Computed values

Crystal & Space group & Theory & Result \\
\hline
In$_{2}$SnAs$_{3}$ & Imm2, no. 44 & r²SCAN+rVV10 & energy above hull 96 meV/atom; cohesive energy 3.17 eV/atom; states at Fermi level 0.20 per eV per atom; unenhanced Sommerfeld coefficient 2.88 mJ/(mol K²); density 5.57 g/cm³; formation energy with spin-orbit coupling -0.176 eV/atom \\
CaCo$_{12}$B$_{6}$ & R-3m, no. 166 & r²SCAN & energy above hull 33 meV/atom; cohesive energy 5.24 eV/atom; states at Fermi level 0.55 per eV per atom; unenhanced Sommerfeld coefficient 24.5 mJ/(mol K²); density 7.22 g/cm³ \\
Au3Sn2Bi & P21/m & r²SCAN & energy above hull 45 meV/atom; cohesive energy 3.23 eV/atom; states at Fermi level 0.43 per eV per atom; unenhanced Sommerfeld coefficient 6.18 mJ/(mol K²); density 12.02 g/cm³; formation energy with spin-orbit coupling -0.037 eV/atom \\
AgZn$_{8}$Ga$_{2}$ & C2/m, no. 12 & r²SCAN & energy above hull 63 meV/atom; cohesive energy 1.80 eV/atom; states at Fermi level 0.25 per eV per atom; unenhanced Sommerfeld coefficient 6.5 mJ/(mol K²); density 7.59 g/cm³ \\
Li3MnV2Se6 & C2/m & r²SCAN & energy above hull 13 meV/atom; cohesive energy 3.82 eV/atom; states at Fermi level 0.23 per eV per atom; unenhanced Sommerfeld coefficient 6.6 mJ/(mol K²); density 4.82 g/cm³ \\
Ge$_{2}$Te$_{3}$ & P-31m, no. 162 & r²SCAN+rVV10 & energy above hull 19 meV/atom; cohesive energy 3.16 eV/atom; states at Fermi level 0.39 per eV per atom; unenhanced Sommerfeld coefficient 4.55 mJ/(mol K²); density 5.95 g/cm³; formation energy with spin-orbit coupling -0.036 eV/atom \\
LaIr3AuB & P6/mmm & r²SCAN & energy above hull 21 meV/atom; cohesive energy 6.42 eV/atom; states at Fermi level 0.63 per eV per atom; unenhanced Sommerfeld coefficient 8.88 mJ/(mol K²); density 15.49 g/cm³; formation energy with spin-orbit coupling -0.594 eV/atom \\
D019 TiCo$_{3}$ & - & r²SCAN & energy above hull 97 meV/atom; cohesive energy 4.82 eV/atom; states at Fermi level 1.06 per eV per atom; unenhanced Sommerfeld coefficient 10.00 mJ/(mol K²); density 8.01 g/cm³ \\
Ba$_{6}$SbTe$_{2}$I$_{3}$ & C2/m, no. 12 & r²SCAN+rVV10 & energy above hull 0.0 meV/atom; cohesive energy 3.95 eV/atom; states at Fermi level 0.38 per eV per atom; unenhanced Sommerfeld coefficient 10.8 mJ/(mol K²); density 5.08 g/cm³; formation energy with spin-orbit coupling -1.812 eV/atom \\
Zr$_{3}$Ni & Pnma, no. 62 & r²SCAN & energy above hull 27 meV/atom; cohesive energy 5.63 eV/atom; states at Fermi level 0.78 per eV per atom; unenhanced Sommerfeld coefficient 7.32 mJ/(mol K²); density 6.85 g/cm³ \\
Mg3Co2P2 & Cmcm & r²SCAN & energy above hull 96 meV/atom; cohesive energy 3.54 eV/atom; states at Fermi level 0.31 per eV per atom; unenhanced Sommerfeld coefficient 5.18 mJ/(mol K²); density 4.15 g/cm³ \\
V$_{6}$Mo$_{5}$Ru & Immm, no. 71 & r²SCAN & energy above hull 0.0 meV/atom; cohesive energy 5.41 eV/atom; states at Fermi level 0.55 per eV per atom; unenhanced Sommerfeld coefficient 15.5 mJ/(mol K²); density 8.69 g/cm³ \\
Y$_{4}$Ag$_{3}$Au$_{2}$ & P-3m1, no. 164 & r²SCAN & energy above hull 84 meV/atom; cohesive energy 4.07 eV/atom; states at Fermi level 0.71 per eV per atom; unenhanced Sommerfeld coefficient 15.03 mJ/(mol K²); density 8.68 g/cm³; formation energy with spin-orbit coupling -0.537 eV/atom \\
HfNb2Au6 & R-3m & r²SCAN & energy above hull 27 meV/atom; cohesive energy 4.71 eV/atom; states at Fermi level 0.32 per eV per atom; unenhanced Sommerfeld coefficient 6.84 mJ/(mol K²); density 16.24 g/cm³; formation energy with spin-orbit coupling -0.337 eV/atom \\
Ti2SiN & P63/mmc & r²SCAN & energy above hull 59 meV/atom; cohesive energy 6.02 eV/atom; states at Fermi level 0.32 per eV per atom; unenhanced Sommerfeld coefficient 3.04 mJ/(mol K²); density 4.68 g/cm³ \\
Sr$_{8}$PdIn$_{2}$ & C2/m, no. 12 & r²SCAN & energy above hull 57 meV/atom; cohesive energy 2.44 eV/atom; states at Fermi level 0.67 per eV per atom; unenhanced Sommerfeld coefficient 17.5 mJ/(mol K²); density 3.99 g/cm³ \\